Within DFT-r2SCAN, LaRh$_2$Ir [R$\bar{3}$m, No. 166] is found to have an interband ε$_2$ at 3 eV of 18 and an interband ε$_2$ at 5 eV of 9.4.
SrRuIn$_4$ [Pmma, No. 51] was studied in DFT-r2SCAN, where its interband ε$_2$ at 3 eV equals 16 and its interband ε$_2$ at 5 eV equals 7.3.
YMoB3 [P21/m] was studied in DFT-r2SCAN, where its interband ε$_2$ at 3 eV equals 12 and its interband ε$_2$ at 5 eV equals 9.3.
Within DFT-r2SCAN, Ca$_2$Rh$_4$PdSb$_3$ [P$\bar{4}$m2, No. 115] is found to have an interband ε$_2$ at 3 eV of 9.3 and an interband ε$_2$ at 5 eV of 6.1.
Mg$_2$TaNbN$_4$ [P2/m, No. 10] was studied in DFT-r2SCAN, where its interband ε$_2$ at 0.5 eV equals 3.6, its interband ε$_2$ at 0.75 eV equals 0.86, its interband ε$_2$ at 1 eV equals 0.43, its interband ε$_2$ at 1.25 eV equals 0.35, its interband ε$_2$ at 1.5 eV equals 0.39 and its interband ε$_2$ at 2 eV equals 0.39.
Within DFT-r2SCAN, RbPtPb [C2/m, No. 12] is found to have an interband ε$_2$ at 0.5 eV of 44, an interband ε$_2$ at 0.75 eV of 27, an interband ε$_2$ at 1 eV of 16, an interband ε$_2$ at 1.25 eV of 11, an interband ε$_2$ at 1.5 eV of 9.6 and an interband ε$_2$ at 2 eV of 6.2.
Within DFT-r2SCAN, MgHf$_3$ [I4/mmm, No. 139] is found to have an interband ε$_2$ at 3 eV of 13 and an interband ε$_2$ at 5 eV of 6.2.
Nb$_2$SiTe$_4$ [P2/m, No. 10] was studied in r2SCAN+rVV10, where its interband ε$_2$ at 0.5 eV equals 2.7, its interband ε$_2$ at 0.75 eV equals 9.1, its interband ε$_2$ at 1 eV equals 12, its interband ε$_2$ at 1.25 eV equals 9.7, its interband ε$_2$ at 1.5 eV equals 8.0 and its interband ε$_2$ at 2 eV equals 12.
Within r2SCAN+rVV10, BiSn$_4$Te$_3$ [I4/mmm, No. 139] is found to have an interband ε$_2$ at 3 eV of 10 and an interband ε$_2$ at 5 eV of 2.2.
Sr2Pd3Zn5 [Ibam] was studied in DFT-r2SCAN, where its interband ε$_2$ at 3 eV equals 6.0 and its interband ε$_2$ at 5 eV equals 3.4.
Within DFT-r2SCAN, NiV$_2$S$_4$ [Fd$\bar{3}$m, No. 227] is found to have an interband ε$_2$ at 3 eV of 9.8 and an interband ε$_2$ at 5 eV of 7.8.
Sc$_3$TaNb$_2$C$_6$ [C2/m, No. 12] was studied in DFT-r2SCAN, where its interband ε$_2$ at 3 eV equals 9.3 and its interband ε$_2$ at 5 eV equals 10.
Mo2N [P63/mmc] was studied in DFT-r2SCAN, where its interband ε$_2$ at 3 eV equals 26 and its interband ε$_2$ at 5 eV equals 19.
Within DFT-r2SCAN, ZnNb4B [P4/mcc, #124] is found to have an interband ε$_2$ at 0.5 eV of 63, an interband ε$_2$ at 0.75 eV of 51, an interband ε$_2$ at 1 eV of 49, an interband ε$_2$ at 1.25 eV of 40, an interband ε$_2$ at 1.5 eV of 37 and an interband ε$_2$ at 2 eV of 28.
shandite-type Ni$_3$In$_2$S$_2$ was studied in DFT-r2SCAN, where its interband ε$_2$ at 0.5 eV equals 65, its interband ε$_2$ at 0.75 eV equals 20, its interband ε$_2$ at 1 eV equals 13, its interband ε$_2$ at 1.25 eV equals 9.5, its interband ε$_2$ at 1.5 eV equals 9.5 and its interband ε$_2$ at 2 eV equals 13.
LaCo$_2$Zn$_5$ [Immm, No. 71] was studied in DFT-r2SCAN, where its interband ε$_2$ at 0.5 eV equals 85, its interband ε$_2$ at 0.75 eV equals 61, its interband ε$_2$ at 1 eV equals 56, its interband ε$_2$ at 1.25 eV equals 43, its interband ε$_2$ at 1.5 eV equals 33 and its interband ε$_2$ at 2 eV equals 23.
Within r2SCAN+rVV10, LaYAs2 [P4/mmm] is found to have an interband ε$_2$ at 3 eV of 9.4 and an interband ε$_2$ at 5 eV of 10.
Within DFT-r2SCAN, Ba2LuIrO6 [Fm-3m] is found to have an interband ε$_2$ at 3 eV of 1.7 and an interband ε$_2$ at 5 eV of 0.60.
Ca$_2$Ni$_4$Ge$_3$Si [P$\bar{4}$m2, No. 115] was studied in DFT-r2SCAN, where its interband ε$_2$ at 0.5 eV equals 77, its interband ε$_2$ at 0.75 eV equals 50, its interband ε$_2$ at 1 eV equals 38, its interband ε$_2$ at 1.25 eV equals 20, its interband ε$_2$ at 1.5 eV equals 18 and its interband ε$_2$ at 2 eV equals 10.
Tc$_2$N [P6$_3$/mmc, No. 194] was studied in DFT-r2SCAN, where its interband ε$_2$ at 0.5 eV equals 34, its interband ε$_2$ at 0.75 eV equals 32, its interband ε$_2$ at 1 eV equals 37, its interband ε$_2$ at 1.25 eV equals 32, its interband ε$_2$ at 1.5 eV equals 26 and its interband ε$_2$ at 2 eV equals 26.
Within DFT-r2SCAN, Sc6MgRu5 [Immm] is found to have an interband ε$_2$ at 0.5 eV of 71, an interband ε$_2$ at 0.75 eV of 44, an interband ε$_2$ at 1 eV of 37, an interband ε$_2$ at 1.25 eV of 23, an interband ε$_2$ at 1.5 eV of 16 and an interband ε$_2$ at 2 eV of 15.
Within r2SCAN+rVV10, Sr$_2$Au$_3$ZnSb$_4$ [P$\bar{4}$m2, No. 115] is found to have an interband ε$_2$ at 0.5 eV of 30, an interband ε$_2$ at 0.75 eV of 19, an interband ε$_2$ at 1 eV of 12, an interband ε$_2$ at 1.25 eV of 8.7, an interband ε$_2$ at 1.5 eV of 12 and an interband ε$_2$ at 2 eV of 18.
Nb$_5$Ge [Cmmm, No. 65] was studied in DFT-r2SCAN, where its interband ε$_2$ at 0.5 eV equals 111, its interband ε$_2$ at 0.75 eV equals 66, its interband ε$_2$ at 1 eV equals 49, its interband ε$_2$ at 1.25 eV equals 47, its interband ε$_2$ at 1.5 eV equals 43 and its interband ε$_2$ at 2 eV equals 26.
Within DFT-r2SCAN, Sc$_2$Ag$_4$Zn$_3$ [Fmmm, No. 69] is found to have an interband ε$_2$ at 3 eV of 9.0 and an interband ε$_2$ at 5 eV of 8.3.
ZrRu$_4$Al$_3$ [P4/mmm, No. 123] was studied in DFT-r2SCAN, where its interband ε$_2$ at 3 eV equals 15 and its interband ε$_2$ at 5 eV equals 11.
Within DFT-r2SCAN, Mg$_2$Cu$_3$Al [P6$_3$/mmc, No. 194] is found to have an interband ε$_2$ at 3 eV of 10 and an interband ε$_2$ at 5 eV of 4.5.
Within DFT-r2SCAN, Ca$_3$Ir$_2$As$_3$ [Cmcm, No. 63] is found to have an interband ε$_2$ at 0.5 eV of 43, an interband ε$_2$ at 0.75 eV of 32, an interband ε$_2$ at 1 eV of 17, an interband ε$_2$ at 1.25 eV of 12, an interband ε$_2$ at 1.5 eV of 14 and an interband ε$_2$ at 2 eV of 11.
Within DFT-r2SCAN, NdRhSi$_3$ [I4mm, No. 107] is found to have an interband ε$_2$ at 3 eV of 18 and an interband ε$_2$ at 5 eV of 9.3.
LuRuB$_4$ [Pbam, No. 55] was studied in DFT-r2SCAN, where its interband ε$_2$ at 3 eV equals 13 and its interband ε$_2$ at 5 eV equals 11.
Within DFT-r2SCAN, Ba$_2$Ag$_3$ZnIn$_4$ [P$\bar{4}$m2, No. 115] is found to have an interband ε$_2$ at 0.5 eV of 65, an interband ε$_2$ at 0.75 eV of 35, an interband ε$_2$ at 1 eV of 35, an interband ε$_2$ at 1.25 eV of 27, an interband ε$_2$ at 1.5 eV of 24 and an interband ε$_2$ at 2 eV of 13.
Within DFT-r2SCAN, La$_2$Ni$_4$In$_3$ [Cmce, No. 64] is found to have an interband ε$_2$ at 3 eV of 14 and an interband ε$_2$ at 5 eV of 8.3.
Within DFT-r2SCAN, Ta5VMo6 [Immm] is found to have an interband ε$_2$ at 3 eV of 19 and an interband ε$_2$ at 5 eV of 19.